Computed values

DFT (LDA) gives WMoSe4 in P-6m2 (under biaxial strain of -3.6% in the (0001) plane, other dimensions fixed) a strain energy Es of 43.57 meV/atom and an avg. in-plane stress (+ = tension) of -10.49 GPa. EAM (force field) predicts that gamma′-TaCo3 (under uniaxial strain of +1% in the [001] direction) has a strain energy Es of 0.530 meV/atom and a uniaxial normal stress (compression negative) of 1.381 GPa. r2SCAN+D4 gives 2H-SiC in P63mc (+2% biaxial strain in the (0001) plane) a strain energy Es of 15.33 meV/atom and an avg. in-plane stress (+ = tension) of 11.76 GPa. modified Tersoff (force field) predicts that hexagonal diamond elemental silicon (shear strain of +1.5% between the [1-100] and [11-20] directions) has a strain energy Es of 0.919 meV/atom and a shear stress σs of 0.978 GPa. DFT-r2SCAN predicts that rock-salt NaBr in Fm-3m (+2% biaxial strain in the (111) plane) has a strain energy Es of 2.520 meV/atom and an avg. in-plane stress (+ = tension) of 0.769 GPa. DFT-PBEsol predicts that magnesium germanium nitride in P3m1 (under biaxial strain of +1.6% in the (0001) plane, other dimensions fixed) has a strain energy Es of 6.160 meV/atom and an avg. in-plane stress (+ = tension) of 5.137 GPa. r2SCAN+D3(BJ) gives I-aurous bromide in I4_1/amd (+2% biaxial strain parallel to (110)) a strain energy Es of 1.025 meV/atom and an avg. in-plane stress (+ = tension) of 0.293 GPa. GFN1-xTB (tight binding) predicts that Al2PAs in P-4m2 (+1% biaxial strain in the (001) plane) has a strain energy Es of 1.222 meV/atom and an avg. in-plane stress (+ = tension) of 0.897 GPa. MACE-MPA-0 (machine-learned potential) predicts that AlB2-type zirconium boride in P6/mmm (+1% biaxial strain parallel to (10-10)) has a strain energy Es of 3.868 meV/atom and an avg. in-plane stress (+ = tension) of 5.906 GPa. DFT-PBE predicts that ScGaN2 in P3m1 (+1.5% biaxial strain parallel to (0001)) has a strain energy Es of 4.058 meV/atom and an avg. in-plane stress (+ = tension) of 3.264 GPa. EAM (force field) gives elemental sodium in Im-3m (shear strain of +1.12% between the [110] and [001] directions) a strain energy Es of 0.086 meV/atom and a shear stress σs of 0.062 GPa. GFN1-xTB (tight binding) predicts that indium mononitride (+1.2% biaxial strain parallel to (0001)) has a strain energy Es of 2.063 meV/atom and an avg. in-plane stress (+ = tension) of 1.551 GPa. DFT-PBEsol predicts that tetragonal lead(II) titanate in P4mm (-1.6% biaxial strain parallel to (001)) has a strain energy Es of 1.852 meV/atom and an avg. in-plane stress (+ = tension) of -1.500 GPa. rev-vdW-DF2 predicts that TiCd in P4/nmm (+3% biaxial strain parallel to (001)) (remark: doubtful) has a strain energy Es of 12.16 meV/atom. PET-OMAD-S (machine-learned potential) predicts that rock-salt yttrium monosulphide in Fm-3m (+1.6% biaxial strain parallel to (001)) has a strain energy Es of 7.877 meV/atom and an avg. in-plane stress (+ = tension) of 3.719 GPa. bond-order (force field) gives Cd6Se5Te in Cm (under biaxial strain of +1.6% in the (100) plane, other dimensions fixed) a strain energy Es of 4.824 meV/atom and an avg. in-plane stress (+ = tension) of 1.650 GPa. DFT-PBE gives B3 beryllium selenide (under uniaxial strain of +2.4% in the [110] direction) a strain energy Es of 4.062 meV/atom and a uniaxial normal stress (compression negative) of 3.035 GPa. PBE+D3(BJ) predicts that ZnTe in F-43m (+1.6% biaxial strain in the (001) plane) has a strain energy Es of 2.738 meV/atom and an avg. in-plane stress (+ = tension) of 0.941 GPa. PW91 gives rock-salt potassium fluoride (+3% biaxial strain parallel to (001)) a strain energy Es of 7.129 meV/atom and an avg. in-plane stress (+ = tension) of 1.750 GPa. PET-OMat-S (machine-learned potential) predicts that wurtzite zinc monosulfide in P6_3mc (ε = -3% along [0001], all other strain components zero) has a strain energy Es of 8.295 meV/atom and a uniaxial normal stress (compression negative) of -4.362 GPa. DFT-PBE gives Li3Sb in Fm-3m (-0.8% uniaxial strain along [110]) a strain energy Es of 0.213 meV/atom and a uniaxial normal stress (compression negative) of -0.474 GPa. DFT-PBE predicts that copper thiogallate in P3m1 (under biaxial strain of -4.5% in the (0001) plane, other dimensions fixed) (remark: doubtful) has a strain energy Es of 44.59 meV/atom. GFN1-xTB (tight binding) predicts that SnSi3 in P-4m2 (under uniaxial strain of -2.4% in the [100] direction) has a strain energy Es of 3.888 meV/atom and a uniaxial normal stress (compression negative) of -2.237 GPa. DFT-r2SCAN gives rock-salt LaP in Fm-3m (+1.5% uniaxial strain along [001]) a strain energy Es of 2.924 meV/atom and a uniaxial normal stress (compression negative) of 2.180 GPa.